DFT results

Q: What does r²SCAN give for Ruddlesden-Popper Sr2ZrO4 (I4/mmm)?
A: The nearest neighbours (Zr–O) is 2.06 Å and the nearest neighbours (Sr–O) is 2.39 Å.

Task: estimate the r²SCAN result for Ti2MnFePt2Ga2 (P-4m2).
Answer: nearest neighbours (Ti–Fe) 2.62 Å, nearest neighbours (Ti–Pt) 2.62 Å, nearest neighbours (Fe–Ga) 2.64 Å, nearest neighbours (Pt–Ga) 2.64 Å and nearest neighbours (Mn–Ga) 2.68 Å

Task: estimate the r2SCAN+rVV10 result for Cs4HoY3Se8 (R-3m).
Answer: nearest neighbours (Ho–Se) 2.87 Å, nearest neighbours (Y–Se) 2.88 Å and nearest neighbours (Cs–Se) 3.56 Å

Task: estimate the r2SCAN+rVV10 result for K3TaBr8 (P63mc).
Answer: nearest neighbours (Ta–Br) 2.48 Å and nearest neighbours (K–Br) 3.10 Å

Q: What does r²SCAN give for Y4Ir7Sn6 (Im-3m)?
A: The nearest neighbours (Ir–Sn) is 2.71 Å and the nearest neighbours (Y–Ir) is 3.09 Å.

Task: estimate the r²SCAN result for ordered Na0.5Li0.5SbS2 (C2).
Answer: nearest neighbours (Sb–S) 2.45 Å, nearest neighbours (Li–S) 2.68 Å and nearest neighbours (Na–S) 2.85 Å

Task: estimate the r²SCAN result for Cu2MgSiSe2S2 (Fmm2).
Answer: nearest neighbours (Si–S) 2.16 Å, nearest neighbours (Si–Se) 2.28 Å, nearest neighbours (Cu–S) 2.29 Å and nearest neighbours (Mg–S) 2.48 Å

Q: What does r²SCAN give for Pu2RuPb (P4/mmm)?
A: The nearest neighbours (Pu–Ru) is 2.93 Å and the nearest neighbours (Pb–Pb) is 3.32 Å.